Simulation summary

Q: What does r²SCAN+rVV10 give for C10H18MgN12O6 (P-1)?
A: The electron density-of-states effective mass is 7.3 mₑ, the effective conduction band density of states (300 K) is 5e+20 per cm³, the ΔE to next CB is 0.04 eV, the effective hole mass is 7.4 mₑ, the m_dh* is 6.2 mₑ and the N_v at room temperature is 3.9e+20 per cm³.

Task: estimate the r²SCAN+U result for perovskite KVF3.
Answer: electron density-of-states effective mass 0.54 mₑ, effective conduction band density of states (300 K) 9.9e+18 per cm³, separation between the lowest conduction band and the next one of the same spin 0.90 eV, effective hole mass 19 mₑ, m_dh* 44 mₑ and N_v at room temperature 7.3e+21 per cm³

Task: estimate the r²SCAN result for CsRb2SiF7 (P4/mbm, tetragonal).
Answer: electron density-of-states effective mass 0.48 mₑ, effective conduction band density of states (300 K) 8.4e+18 per cm³, ΔE to next CB 1.37 eV, effective hole mass 2.1 mₑ, m_dh* 11 mₑ and N_v at room temperature 8.7e+20 per cm³

Q: What does r²SCAN give for Hf2Rh2SbAs (Pm)?
A: The electron density-of-states effective mass is 0.85 mₑ, the effective conduction band density of states (300 K) is 2e+19 per cm³, the ΔE to next CB is 0.20 eV, the effective hole mass is 0.46 mₑ, the m_dh* is 1.4 mₑ and the N_v at room temperature is 3.9e+19 per cm³.